Simulation summary

Q: What does r2SCAN meta-GGA give for orthorhombic Pd₂Ni₃GeSi₃ (Amm2, #38) (under +1.2% shear between [010] and [100])?
A: The strain energy per atom is 0.356 meV atom⁻¹ and the τ_shear is 0.707 GPa.

Q: What does Stillinger-Weber (force field) give for hawleyite (cadmium(II) sulfide) (under uniaxial strain of +0.5% in the [001] direction)?
A: The strain energy per atom is 0.172 meV atom⁻¹ and the uniaxial normal stress (compression negative) is 0.444 GPa.

Task: estimate the optPBE-vdW result for Sb8S9 (R-3m) (-1.6% uniaxial strain along [1-100]).
Answer: strain energy per atom 1.351 meV atom⁻¹ and uniaxial normal stress (compression negative) -1.011 GPa

Task: estimate the DFT (PBEsol) result for zinc-blende MgSe (F-43m) (-2.25% biaxial strain in the (110) plane).
Answer: strain energy per atom 6.049 meV atom⁻¹ and mean biaxial stress (tension positive) -1.590 GPa

Q: What does r2SCAN meta-GGA give for LiAuH2 (R-3m) (-3% uniaxial strain along [11-20])?
A: The strain energy per atom is 1.513 meV atom⁻¹ and the uniaxial normal stress (compression negative) is -1.574 GPa.

Task: estimate the PET-MAD-S 1.6 (machine-learned potential) result for orthorhombic GaAl₂P₃ (Imm2, #44) ((001) biaxial strain, ε = +2%).
Answer: strain energy per atom 6.133 meV atom⁻¹ and mean biaxial stress (tension positive) 2.353 GPa

Task: estimate the DFT-LDA result for orthorhombic CaSn₂Se₃ (Immm, #71) (under +2.25% shear between [001] and [010]).
Answer: strain energy per atom 0.787 meV atom⁻¹ and τ_shear 0.436 GPa

Task: estimate the PET-MAD-S 1.6 (machine-learned potential) result for trigonal InAl₃P₄ (P3m1, #156) (under +4.5% shear between [0001] and [1-100]).
Answer: strain energy per atom 4.889 meV atom⁻¹ and τ_shear 1.581 GPa

Q: What does DFT (PBEsol) give for triclinic ZnSnGePAs (P1, #1) ((001) biaxial strain, ε = +2%)?
A: The strain energy per atom is 6.554 meV atom⁻¹ and the mean biaxial stress (tension positive) is 2.360 GPa.

Task: estimate the rigid-ion Morse (force field) result for rock-salt strontia (Fm-3m, #225) (+3% (110) biaxial strain, out-of-plane dimension fixed).
Answer: strain energy per atom 15.57 meV atom⁻¹ and mean biaxial stress (tension positive) 4.534 GPa

Q: What does MACE-MPA-0 (machine-learned potential) give for TiNbSi4 (C2/m) (+3% biaxial strain in the (001) plane, other dimensions held)?
A: The strain energy per atom is 27.04 meV atom⁻¹ and the mean biaxial stress (tension positive) is 9.320 GPa.

Q: What does MACE-MPA-0 (machine-learned potential) give for D022 VPt₃ (I4/mmm, #139) ((100) biaxial strain, ε = +0.75%)?
A: The strain energy per atom is 1.655 meV atom⁻¹ and the mean biaxial stress (tension positive) is 2.315 GPa.

Task: estimate the MACE-MPA-0 (machine-learned potential) result for tetragonal zinc tantalate (P4₂/mnm, #136) (+1.5% (100) biaxial strain, out-of-plane dimension fixed).
Answer: strain energy per atom 7.059 meV atom⁻¹ and mean biaxial stress (tension positive) 6.128 GPa

Task: estimate the SevenNet-0 (machine-learned potential) result for rhombohedral Ca₂Ni₆SnC (R-3m, #166) ((0001) biaxial strain, ε = +2.4%).
Answer: strain energy per atom 5.336 meV atom⁻¹ and mean biaxial stress (tension positive) 2.201 GPa

Task: estimate the DFT (PBEsol) result for orthorhombic InSnF₅ (Immm, #71) ((001) biaxial strain, ε = -0.75%).
Answer: strain energy per atom 0.735 meV atom⁻¹ and mean biaxial stress (tension positive) -0.791 GPa

Q: What does DFT (PBEsol) give for rock-salt lithium fluoride ((110) biaxial strain, ε = +0.8%)?
A: The strain energy per atom is 0.174 meV atom⁻¹ and the mean biaxial stress (tension positive) is 1.321 GPa.

Task: estimate the r2SCAN+D3(BJ) result for monoclinic RbTlCuAuI₄ (C2, #5) (under uniaxial strain of -1% in the [100] direction).
Answer: strain energy per atom 0.312 meV atom⁻¹ and uniaxial normal stress (compression negative) -0.271 GPa

Task: estimate the rVV10 result for molybdic oxide-II ((001) biaxial strain, ε = +1.5%).
Answer: strain energy per atom 3.520 meV atom⁻¹ and mean biaxial stress (tension positive) 2.839 GPa

Q: What does DFT (PBEsol) give for rhombohedral Pd₄Ag (R-3m, #166) (under uniaxial strain of +2% in the [11-20] direction, other dimensions fixed)?
A: The strain energy per atom is 5.039 meV atom⁻¹ and the uniaxial normal stress (compression negative) is 4.979 GPa.

Task: estimate the HSE06 hybrid DFT result for hexagonal LuIrAl (P-62m, #189) ((0001) biaxial strain, ε = -3.6%) (remark: doubtful).
Answer: strain energy per atom 5.560 meV atom⁻¹

Q: What does rVV10 give for C4H10N2O4 (Pccn) (-1% biaxial strain in the (010) plane)?
A: The strain energy per atom is 0.173 meV atom⁻¹ and the mean biaxial stress (tension positive) is -0.322 GPa.

Q: What does PET-OMat-S (machine-learned potential) give for orthorhombic SnSi₃ (Pmmn, #59) ((010) biaxial strain, ε = -1.5%)?
A: The strain energy per atom is 5.186 meV atom⁻¹ and the mean biaxial stress (tension positive) is -2.346 GPa.

Q: What does r2SCAN meta-GGA give for Al2CO (R-3m) (+0.75% biaxial strain in the (10-10) plane)?
A: The strain energy per atom is 1.457 meV atom⁻¹ and the mean biaxial stress (tension positive) is 3.309 GPa.

Q: What does PET-MAD-S 1.6 (machine-learned potential) give for rhombohedral SrPd₄O₈ (R-3m, #166) ((0001) biaxial strain, ε = +1.5%)?
A: The strain energy per atom is 5.266 meV atom⁻¹ and the mean biaxial stress (tension positive) is 3.764 GPa.

Q: What does HSE06 hybrid DFT give for tetragonal CaMg₂Ag₂ (I4/mmm, #139) ((100) biaxial strain, ε = +1%) (remark: doubtful: the k-mesh, or the interpolation on it, may be too coarse)?
A: The strain energy per atom is -0.503 meV atom⁻¹ and the mean biaxial stress (tension positive) is -0.121 GPa.

Task: estimate the r2SCAN meta-GGA result for open-framework Si (Si24) (Cmcm) (-0.5% biaxial strain in the (010) plane).
Answer: strain energy per atom 0.618 meV atom⁻¹ and mean biaxial stress (tension positive) -0.924 GPa

Q: What does DFT (PBEsol) give for rhombohedral ScAl₃N₄ (R3m, #160) ((0001) biaxial strain, ε = -0.75%)?
A: The strain energy per atom is 1.636 meV atom⁻¹ and the mean biaxial stress (tension positive) is -3.109 GPa.

Q: What does HISS give for rhombohedral SrNiAuCd (R3m, #160) ((11-20) biaxial strain, ε = +4.5%) (remark: doubtful)?
A: The strain energy per atom is 20.21 meV atom⁻¹.

Q: What does GFN1-xTB (tight binding) give for SiSn (Pmma) (+3.6% biaxial strain in the (001) plane, other dimensions held)?
A: The strain energy per atom is 30.02 meV atom⁻¹ and the mean biaxial stress (tension positive) is 4.493 GPa.

Q: What does PET-MAD-S 1.6 (machine-learned potential) give for Cs2MgI2Cl2 (I4/mmm) (-2.25% uniaxial strain along [100], other dimensions held)?
A: The strain energy per atom is 1.987 meV atom⁻¹ and the uniaxial normal stress (compression negative) is -0.789 GPa.

Q: What does r2SCAN meta-GGA give for BeCu2BrCl3 (Cm) (-2.4% biaxial strain in the (010) plane)?
A: The strain energy per atom is 3.935 meV atom⁻¹ and the mean biaxial stress (tension positive) is -1.265 GPa.

Q: What does r2SCAN meta-GGA give for Ga5Al3Sb4As4 (Amm2) (+1.5% uniaxial strain along [100])?
A: The strain energy per atom is 1.808 meV atom⁻¹ and the uniaxial normal stress (compression negative) is 1.480 GPa.